DFT results

Calculations on monoclinic Cl2 O2 Pb4 S1 (C2/m) with r²SCAN+rVV10 yield a CBM effective mass of 0.29 m0.
Calculations on a hexagonal Ti2AlN(0001)/hexagonal Si3N4(10-10) stack with r²SCAN+rVV10 with HSE06 band edges (remark: this method failed a lab check: a barrier's change between two metals on one substrate) yield a ΦBn of 3.10 eV and a ΦBp of 2.69 eV.
With vdW-DF-C09, we obtain for triclinic Au1 F6 O2 (P-1) a net magnetic moment μ of 0.11 μB per atom.
With learned potential, on a structure that it relaxed and DFT didn't, we obtain for a (110)-oriented orthorhombic Ni1 S1 Se1 surface (Pmn21) an OH adsorption energy E_ads by machine-learned force field (MLFF-optimised geometry, not re-optimised with DFT) of 1.11 eV.
With DFT (r2SCAN), we obtain for orthorhombic Ba2SiO4 (Pnma) (300 K) a median heat-carrier MFP of 8.6 nm, a median speed of heat-carrying phonons of 2.2 km/s and a median phonon lifetime (heat-carrying modes) of 3.5 ps.
Calculations on NbNi6Cu5 (P2/m) with DFT (r2SCAN) yield a NN Ni–Cu separation of 2.45 angstrom, a dNN(Cu–Cu) of 2.46 angstrom and a NN Nb–Ni separation of 2.50 angstrom.
Calculations on orthorhombic Ag14 Al1 Mg1 (Amm2) with DFT (r2SCAN) yield an Ag 4d projected DOS at the Fermi level (states/eV per Ag atom) of 0.048 and an Al 3p projected DOS at the Fermi level (states/eV per Al atom) of 0.69.
Calculations on the (101) surface of SrCaMo2O8 (I-4m2) (ending in Ca over 2 O, from the bulk band edges) with hybrid DFT (HSE06) yield a surface electron affinity of 2.13 eV.
Calculations on monoclinic Ca2 F8 Sr1 Zn1 (P2/m) with DFT (r2SCAN) yield a conduction-band Fröhlich electron–phonon coupling constant of 4.74, an Eb (electron polaron) of 236 meV, an effective mass of the electron polaron of 2.1 m0, a Fröhlich electron-phonon coupling parameter for holes of 23.5 and a mean energy of the longitudinal polar phonons of 46 meV.
With hybrid DFT (HSE06), we obtain for monoclinic H2 Pb1 S2 (Pm) a theoretical minimum direct band gap of 2.15 eV, a theoretical band gap in the presence of spin-orbit coupling of 1.40 eV and a theoretical smallest direct gap including spin–orbit coupling (SOC) of 1.55 eV.
Calculations on F on Se's site in Ba2B4Se13 (P21/c) (site 4e at 0.46 0.23 0.94, in the growth that favours it most) with r²SCAN with HSE06 band edges yield a defect formation energy ΔHD,q (q = +1, EF = EV) of 0.63 eV, a defect formation energy ΔHD,q (q = 0, EF = EV) of 1.09 eV and a defect formation energy ΔHD,q (q = -1, EF = EV) of 1.99 eV.
Calculations on MgAu2Cl4 (P2/m) with r²SCANh yield an enthalpy of formation of -1.05 eV/atom.